Simulation summary

Q: What does r2SCAN give for SrCu6Al6 (space group Immm, no. 71)?
A: The main component Vzz of the EFG tensor at Sr is -1.23 ×10²¹ V/m², the Sr-site field-gradient asymmetry parameter is 0.44, the absolute value of the nuclear quadrupole coupling constant of strontium is 9.10 MHz and the highest nuclear quadrupole resonance frequency of strontium is 1.49 MHz.

Task: estimate the r2SCAN result for Ta13C12Sb (space group R-3m).
Answer: E_form -0.64 eV per atom

Q: What does r²SCAN with HSE06 band edges give for Zr3In deposited on Si(110) (remark: this method failed its lab check)?
A: The barrier height ΦBn is 0.42 eV and the barrier height ΦBp is 0.70 eV.

Q: What does r2SCAN give for Ti4Fe2Si5 (space group Ibam, no. 72)?
A: The E_form is -0.63 eV per atom.